Calculated properties

1. Cs4H2ClF (Imma): r2SCAN+rVV10 nearest-neighbour Cs–F distance 3.06 Å, nearest-neighbour Cs–H distance 3.06 Å, nearest-neighbour Cs–Cl distance 3.33 Å